Computed values

crystal & space group & theory & result \\
\hline
(N$_{2}$H$_{6}$)Cl$_{2}$ & Pa$\bar{3}$, cubic & r2SCAN+rVV10 shifted to the HSE06 gap & direct optical absorption onset E$_{onset}$ at 10 μm⁻¹ 7.38 eV; direct absorption coefficient at 589 nm 0.00 per μm; ideal PCE at 0.5 μm absorber thickness (direct transitions only) 0.0 % \\
Ba$_{8}$Ni$_{3}$Ta$_{4}$O$_{24}$ & R$\bar{3}$m, rhombohedral & r2SCAN+U & volumetric mass density 7.17 g/cm³ \\